Computed values

Task: estimate the r²SCAN result for monoclinic Y-Au-Al compound YAu$_{3}$Al in P2$_{1}$/m, #11.
Answer: colour CIELAB (L*) 83, colour CIELAB (a*) -1, colour CIELAB (b*) 8 and colour CIELAB (C*) 8

Task: estimate the r²SCAN result for tetragonal Zr-Pt-Zn compound ZrPt$_{6}$Zn in P4/mmm, #123.
Answer: colour CIELAB (L*) 80, colour CIELAB (a*) 3, colour CIELAB (b*) -5 and colour CIELAB (C*) 5

Q: What does r²SCAN give for tetragonal strontium platinum indium silicide (Sr$_{2}$Pt$_{3}$InSi$_{4}$) in P$\bar{4}$m2, #115?
A: The colour CIELAB (L*) is 73, the colour CIELAB (a*) is 7, the colour CIELAB (b*) is 4 and the colour CIELAB (C*) is 8.

Task: estimate the r²SCAN result for YRh6Sb4 in P-6m2.
Answer: colour CIELAB (L*) 77, colour CIELAB (a*) -4, colour CIELAB (b*) 8 and colour CIELAB (C*) 9

Q: What does r²SCAN give for Ti3MnRh2Ga3 in P-62m?
A: The colour CIELAB (L*) is 80, the colour CIELAB (a*) is -1, the colour CIELAB (b*) is 4 and the colour CIELAB (C*) is 4.

Q: What does r²SCAN give for orthorhombic Ni-Ir compound Ni$_{3}$Ir in Cmmm, #65?
A: The colour CIELAB (L*) is 86, the colour CIELAB (a*) is 0.00, the colour CIELAB (b*) is -1 and the colour CIELAB (C*) is 1.

Q: What does r²SCAN give for hexagonal C1 Sb1 Y2 in P6$_{3}$/mmc, #194?
A: The colour CIELAB (L*) is 76, the colour CIELAB (a*) is -4, the colour CIELAB (b*) is 4 and the colour CIELAB (C*) is 6.

Task: estimate the r²SCAN result for Er4Ni13C4 in Cmmm.
Answer: colour CIELAB (L*) 77, colour CIELAB (a*) 1, colour CIELAB (b*) 4 and colour CIELAB (C*) 4

Q: What does r²SCAN give for ZrGe2 in Fddd?
A: The colour CIELAB (L*) is 79, the colour CIELAB (a*) is 1, the colour CIELAB (b*) is -1 and the colour CIELAB (C*) is 2.

Q: What does r2SCAN+rVV10 give for tetragonal Ag1 Cu1 Ge1 Te4 Zn1 in I$\bar{4}$, #82?
A: The colour CIELAB (L*) is 62, the colour CIELAB (a*) is -2, the colour CIELAB (b*) is -4 and the colour CIELAB (C*) is 5.

Task: estimate the r²SCAN result for hexagonal yttrium iridium germanide (Y$_{2}$Ir$_{3}$Ge) in P6$_{3}$/mmc, #194.
Answer: colour CIELAB (L*) 76, colour CIELAB (a*) -1, colour CIELAB (b*) -5 and colour CIELAB (C*) 5

Task: estimate the r²SCAN result for rhombohedral Ba-Pt-Cu compound BaPt$_{2}$Cu in R$\bar{3}$m, #166.
Answer: colour CIELAB (L*) 72, colour CIELAB (a*) 5, colour CIELAB (b*) 0.00 and colour CIELAB (C*) 5

Q: What does r²SCAN give for orthorhombic Nb-V-Ir compound NbV$_{2}$Ir in Ama2, #40?
A: The colour CIELAB (L*) is 85, the colour CIELAB (a*) is -1, the colour CIELAB (b*) is 3 and the colour CIELAB (C*) is 3.

Task: estimate the r²SCAN result for tetragonal yttrium zinc sulfide (Y$_{5}$ZnS$_{4}$) in I4/m, #87.
Answer: colour CIELAB (L*) 73, colour CIELAB (a*) 2, colour CIELAB (b*) 12 and colour CIELAB (C*) 12

Q: What does r²SCAN give for Pt2Zn3 in C2/m?
A: The colour CIELAB (L*) is 78, the colour CIELAB (a*) is -1, the colour CIELAB (b*) is 5 and the colour CIELAB (C*) is 5.

Q: What does r²SCAN give for tetragonal Zr-Ti-Pt compound Zr$_{2}$TiPt in P4/mmm, #123?
A: The colour CIELAB (L*) is 81, the colour CIELAB (a*) is 1, the colour CIELAB (b*) is 10 and the colour CIELAB (C*) is 10.